Calculated properties

SevenNet-l3i5 (machine-learned potential) predicts that Cr2B (I4/mcm) has a volume of the conventional unit cell (12 atoms) of 113.0 Å³.

r²SCAN+D4 gives trigonal La<sub>5</sub>Ge<sub>2</sub>As<sub>2</sub> (P-3m1, No. 164) a volume of the conventional unit cell of 299.2 Å³ and a number of atoms in the cell of 9.

SevenNet-l3i5 (machine-learned potential) gives trigonal Hf<sub>3</sub>TiC<sub>2</sub>Te<sub>2</sub> (P-3m1, No. 164) a cell volume V (16 atoms) of 276.7 Å³.

DFT-r2SCAN predicts that orthorhombic CuGePS (Pca2<sub>1</sub>, No. 29) has a unit cell volume (Z = 8) of 599.0 Å³ and a volume per atom of 18.72 Å³.

DFT-r2SCAN predicts that orthorhombic Ti<sub>6</sub>NiZn<sub>5</sub> (Immm, No. 71) has a conventional cell volume (24 atoms) of 361.9 Å³.

DFT-PBE predicts that hexagonal HfMoN<sub>2</sub> (P-6m2, No. 187) has a conventional cell volume of 43.41 Å³ and a number of formula units Z of 1.

PET-OMAD-S (machine-learned potential) predicts that trigonal ZrSi<sub>2</sub>Ge<sub>3</sub> (P3m1, No. 156) has a unit-cell volume (Z = 2) of 277.0 Å³.

DFT-HSE06 predicts that rhombohedral TlAlPAs (R3m, No. 160) has a cell volume (hexagonal axes, 24 atoms) of 600.1 Å³ and a volume per atom of 25.00 Å³.

MACE-MPA-0+D3(BJ) (machine-learned potential) gives trigonal SrZn<sub>7</sub>O<sub>8</sub> (P3m1, No. 156) a unit cell volume of 209.6 Å³ and a number of formula units Z of 1.

DFT-r2SCAN gives trigonal MgPd<sub>2</sub>Al<sub>2</sub> (P-3m1, No. 164) a volume of the unit cell (Z = 1) of 83.30 Å³.

r²SCAN+rVV10 predicts that tetragonal KTlTe<sub>2</sub> (I-4, No. 82) has a volume of the conventional unit cell (Z = 8) of 1082 Å³.

DFT-r2SCAN predicts that YbMgGa4 (P-6m2) has a unit-cell volume (Z = 1) of 113.7 Å³.

DFT-PBEsol predicts that tetragonal lead(IV) sulfide (PbS<sub>2</sub>) (I4/mcm, No. 140) has a conventional cell volume of 274.9 Å³, a number of formula units Z of 4 and a volume per atom of 22.91 Å³.

DFT-PBE predicts that CsLi4Pt8 (P-6m2) has a unit-cell volume of 270.4 Å³, a number of atoms in the cell of 13 and a volume per atom of 20.80 Å³.

DFT-PBE predicts that cubic AgAl<sub>5</sub>S<sub>8</sub> (F-43m, No. 216) has a unit cell volume (56 atoms) of 1058 Å³ and a volume per atom of 18.89 Å³.

DFT (LDA) predicts that GaB5N3P3 (P3m1) has a unit cell volume of 128.4 Å³ and a number of atoms in the cell of 12.

DFT-r2SCAN gives CrAl (P4/nmm) a unit cell volume of 51.45 Å³ and a number of atoms in the cell of 4.

DFT-PBEsol gives tetragonal Ti<sub>3</sub>VCo<sub>4</sub> (P4/mmm, No. 123) a volume of the conventional unit cell of 99.76 Å³, a number of atoms in the cell of 8 and a volume per atom of 12.47 Å³.

MACE-MPA-0 (machine-learned potential) gives tetragonal cesium lead bromide (CsPbBr<sub>3</sub>) (I4/mcm, No. 140) a volume of the unit cell (20 atoms) of 846.8 Å³ and a volume per atom of 42.34 Å³.

BLYP predicts that Nb4AsP3 (C2) has a unit cell volume of 277.8 Å³ and a number of formula units Z of 2.

MACE-MPA-0 (machine-learned potential) predicts that PdSe (P42/m) has a unit-cell volume (16 atoms) of 335.0 Å³.

SevenNet-l3i5 (machine-learned potential) gives Ir2Ni4In2BC (I4/mmm) a volume of the conventional unit cell (20 atoms) of 256.7 Å³.

MACE-MPA-0 (machine-learned potential) predicts that VPdPt4 (C2/m) has a unit cell volume (12 atoms) of 182.0 Å³ and a volume per atom of 15.16 Å³.

HISS+SOC gives Ag4LiI5 (R-3m) a volume of the conventional unit cell (hexagonal axes, Z = 3) of 862.9 Å³ and a volume per atom of 28.76 Å³.